r2SCAN+D3(BJ)-ATM run on In3Sc5N8 (space group P4mm) finished: ΔEf = -1.38 eV/atom
r2SCAN+rVV10 run on amorphous germanium-antimony-tellurium (25 at.% Ge, 41 at.% Sb and 34 at.% Te) (remark: a learned potential made the glass) finished: ρ = 5.868 g/cm^3, Young's modulus = 29.732 GPa, CN_avg = 3.033, bond length averaged over all bonds = 2.783 Å, formation energy = 0.087 eV/atom
vdW-DF2 run on Rb6Te5Se (space group P31m) finished: CBM effective mass = 0.28 m_0
HSE06 + SOC run on GaInAg2O4 (space group P-3m1), hole transport finished: 600 K Seebeck coefficient when doped to 1e+18 carriers per cubic centimeter = 821 uV/K, 600 K Seebeck coefficient when doped to 1e+19 carriers per cubic centimeter = 623 uV/K, 600 K Seebeck coefficient when doped to 1e+20 carriers per cubic centimeter = 425 uV/K, 600 K Seebeck coefficient when doped to 1e+21 carriers per cubic centimeter = 225 uV/K
DFT-HSE06 run on ZnGaInO4 (space group P2/m), pair made of a substitutional hafnium impurity at the indium site and an interstitial fluorine atom (Hf_In–F_i), compositionally ordered alloy (remark: Hf_In–F_i(+2) can rearrange into a lower defect; Hf_In–F_i can rearrange into a lower defect; F_i(+1) can rearrange into a lower defect; F_i can rearrange into a lower defect) finished: E_bind for (Hf_In-F_i)^+2 formed from Hf_In^+1 + F_i^+1 (positive means attraction) = 0.01 eV
r2SCAN+rVV10 run on In2B2P3As (space group P3m1) finished: electronic DOS in a window of about ±0.2 eV centered on the Fermi energy = 0.276 states/eV per atom
DFT-r2SCAN run on Zr2NiAsP (space group P63/mmc) finished: temperature coefficient of resistivity at 300 K = 0.37 % per K, electrical resistivity at 77 K = 6.3 μΩ cm, ρ_wire (8 nm, 300 K, best of three axes) = 81 μΩ cm, current-weighted electron mean free path at 300 K = 11 nm, transport relaxation time τtr (Drude model, 300 K) = 21 fs, Wiedemann–Franz estimate of κe at T = 300 K = 17 W/m·K
r2SCAN+rVV10 run on Fdd2 Y3Ge5(011) on P-4m2 AlGaAs2(001) [zincblende (100)] finished: shortest distance across the interface = 2.63 Å, interface dipole Δ = -1.78 eV
r2SCAN+rVV10 shifted to the HSE06 gap run on PaTmSe4 (space group C2/m) (remark: 4f levels left out) finished: theoretical energy difference ΔE (absorption onset minus band gap) = 0.34 eV, direct absorption onset at α = 10 μm⁻¹ = 2.80 eV, direct-transition absorption coefficient α(589 nm) = 0.010 per μm, photovoltaic efficiency limit of a 0.5 μm film from direct optical transitions = 14.6 %
DFT-r2SCAN run on Ga4Y (space group Imma) finished: Vzz(Y) = 1.05 ×10²¹ V/m², quadrupole asymmetry parameter for yttrium = 0.03
r2SCAN+rVV10 run on KRbAs2P (space group Fmmm) finished: E_hull = 23 meV atom⁻¹, cohesive energy Ec = 2.81 eV/atom, mass density = 3.21 g/cm^3
r2SCAN shifted to the HSE06 gap run on Rh3K2S4 (space group Fmmm) finished: real part of the refractive index for E ∥ a at 589 nm = 3.29, real part of the refractive index for E ∥ b at 589 nm = 3.29, index of refraction along c at a wavelength of 589 nm = 2.54
r2SCAN+rVV10 run on La6Ge2Bi3Te (space group C2/m) finished: Bader partial charge averaged over La sites = 1.54 e, Bader partial charge averaged over Ge sites = -1.75 e, Bader partial charge averaged over Bi sites = -1.47 e, Bader partial charge averaged over Te sites = -1.31 e
r2SCAN+rVV10 run on Ag14Mn2Te9 (space group P-1) finished: absolute local spin moment on Mn including SOC = 4.32 μB
DFT-r2SCAN run on VScO4 (space group Cmcm) finished: high-frequency edge of the phonon DOS = 1016 1/cm, zone-center wavenumber νLO of the highest longitudinal mode = 1016 1/cm, ⟨ωph⟩ = 405 1/cm, ΘD from the first moment of the phonon DOS = 778 K, widest gap in the phonon density of states = 144 1/cm, zero-point energy (ZPE) = 75.4 meV atom⁻¹
DFT-r2SCAN run on Ca5Si4 (space group C2/m) finished: second-order elastic constant C44 = 46.7 GPa, second-order elastic constant C55 = 39.6 GPa, second-order elastic constant C66 = 43.2 GPa, second-order elastic constant C15 = -8.6 GPa, second-order elastic constant C25 = 5.9 GPa, second-order elastic constant C35 = -21.4 GPa
DFT-r2SCAN run on Sr2AuIn (space group P21/m) finished: reflectance trough wavelength = 410 nm, reflectivity at the bottom of the spectral dip = 29 %
r2SCAN shifted to the HSE06 gap run on NaCs2AsF6 (space group Fm-3m) finished: direct absorption onset at α = 10 μm⁻¹ = 6.13 eV, direct-transition absorption coefficient α(589 nm) = 0.00 per μm, photovoltaic efficiency limit of a 0.5 μm film from direct optical transitions = 0.0 %
optPBE-vdW run on Cr3Si-type RhNb3, ε_[110] = +1%, uniaxial finished: electronic DOS in a window of about ±0.2 eV centered on the Fermi energy = 0.813 states/eV per atom, strain energy per atom = 0.873 meV atom⁻¹, uniaxial stress (+ tensile, − compressive) = 1.871 GPa
r2SCAN+rVV10 run on C6H6AgNO2 (space group P2_1/c) finished: Bader volume averaged over Ag sites = 20.5 Å^3, Bader volume averaged over C sites = 8.3 Å^3, Bader volume averaged over O sites = 14.5 Å^3, Bader volume averaged over N sites = 18.2 Å^3, Bader volume averaged over H sites = 6.1 Å^3
DFT-HSE06 run on PdKCsCl4 (space group Pmmm) finished: lattice constant a = 4.390 Å, length of lattice vector b = 7.110 Å, c-axis lattice parameter = 7.748 Å, mass density = 2.885 g/cm^3, ⟨dNN⟩ = 2.634 Å, average distance between each Cl atom and its closest neighbour = 2.312 Å
r2SCAN+rVV10 run on Rb2K2BeAs2 (space group R-3m) finished: u_rms of Rb along c at 298 K = 0.164 Å, Rb RMS displacement ⊥ c at 298 K = 0.182 Å, u_rms of K along c at 298 K = 0.240 Å, K RMS displacement ⊥ c at 298 K = 0.166 Å, u_rms of Be along c at 298 K = 0.156 Å, Be RMS displacement ⊥ c at 298 K = 0.141 Å
r2SCAN with the gap of HSE06, with independent particles run on WInBaKO6 (space group F-43m) finished: k_film(248 nm) = 0.15, refractive index n of the film at 248 nm = 2.90
DFT-HSE06 run on In3CdNa3Cl8 (space group R-3m) finished: theoretical minimum direct band gap = 3.54 eV, bandgap calculated with spin–orbit coupling (SOC) = 3.08 eV
DFT-r2SCAN run on UCuRbS3 (space group Cmcm) finished: m(U) = 1.91 μB
rVV10 run on C8H9NOS (space group P-1) (remark: doubtful) finished: hole conductivity effective mass (directional harmonic mean) = 3.118 m_0
DFT-r2SCAN run on VHfLa2N5 (space group Cmc2_1) finished: bulk modulus K = 137 GPa
r2SCAN with HSE06 band edges run on Ag2ZnSiSe4 (space group I-4), Se vacancy, in the growth that favours it most finished: defect formation energy at the valence band maximum (q = +2) = 0.65 eV, defect formation energy at the valence band maximum (q = +1) = 1.55 eV, defect formation energy at the valence band maximum (q = 0) = 1.81 eV
r2SCAN+U run on orthorhombic perovskite VCaO3 finished: heat capacity per unit mass at 300 K = 0.711 J g⁻¹ K⁻¹
r2SCAN+rVV10 run on VInTe2O8 (space group P2_1/c) finished: second-order elastic constant C46 = -2.6 GPa
DFT-r2SCAN run on PuCr2Na2S6 (space group C2/m) finished: m(Cr) = 2.77 μB, m(Pu) = 4.18 μB
r2SCAN with HSE06 band edges run on largely disordered MgY–a-Al2O3 interface, with 4.5 interfacial O atoms per nm² (remark: a learned potential made the glass; doubtful) finished: φBp = 5.359 eV